Computed values

Fe3ZnAl2 intermetallic (space group C2/m, #12) was studied in r²SCAN, where its volume of the unit cell (12 atoms) equals 152.9 Å³.